Computed values

crystal & space group & theory & result \\
\hline
Cu₃Sc & Pmmn, no. 59 & DFT-r2SCAN & shear modulus G 40 GPa; Young's modulus of elasticity 107 GPa \\
Be₅MgN₄ & R3m, no. 160 & DFT-r2SCAN & shear modulus G 139 GPa; Young's modulus of elasticity 340 GPa \\
defect chalcopyrite Al₂HgTe₄ & - & r2SCAN+rVV10 & shear modulus G 18 GPa; Young's modulus of elasticity 47 GPa \\
Pd₄FeMn & Cmmm, no. 65 & DFT-r2SCAN & shear modulus G 59.3 GPa; Young's modulus of elasticity 158 GPa; lateral contraction ratio ν 0.34; mass density 10.2 g/cm^3; K 162 GPa; AU 1.0 \\
AgLiSiS₃ & C222₁, no. 20 & DFT-r2SCAN & shear modulus G 17 GPa; Young's modulus of elasticity 45 GPa \\
AuNi₉Fe₂ & P4/mmm, no. 123 & DFT-r2SCAN & shear modulus G 93.2 GPa; Young's modulus of elasticity 243 GPa; lateral contraction ratio ν 0.30; mass density 10.2 g/cm^3; K 206 GPa; AU 0.80 \\
CdYCsBr₆ & P312, no. 149 & r2SCAN+rVV10 & shear modulus G 4.7 GPa; Young's modulus of elasticity 12.7 GPa; lateral contraction ratio ν 0.35; mass density 3.80 g/cm^3; K 12.3 GPa; AU 3.2 \\
SrCaNi4Si2 & P-6m2 & DFT-r2SCAN & shear modulus G 40.3 GPa; Young's modulus of elasticity 105 GPa; lateral contraction ratio ν 0.30; mass density 4.96 g/cm^3; K 83.5 GPa; AU 2.2 \\